Task: estimate the r2SCAN+U result for CrF$_5$In$_2$ (P$\bar{1}$).
Answer: in-plane hole effective mass 0.54 m₀, hole density-of-states effective mass 0.51 m₀, effective density of states for holes at T = 300 K 9.1e+18 cm⁻³, ΔE to next VB (same spin) 1.68 eV and energy spacing ΔE between the α- and β-spin valence-band tops 0.19 eV

Q: What does r2SCAN+rVV10 give for Br$_4$CaEu (P2/m)?
A: The in-plane hole effective mass is 18 m₀, the hole density-of-states effective mass is 18 m₀, the effective density of states for holes at T = 300 K is 1.8e+21 cm⁻³ and the ΔE to next VB (same spin) is 0.00 eV.

Task: estimate the r2SCAN+rVV10 result for C$_8$H$_{11}$ClCoN$_3$O$_5$P (C2/m).
Answer: in-plane hole effective mass 15 m₀, hole density-of-states effective mass 8.5 m₀, effective density of states for holes at T = 300 K 6.2e+20 cm⁻³, ΔE to next VB (same spin) 0.00 eV and energy spacing ΔE between the α- and β-spin valence-band tops 0.27 eV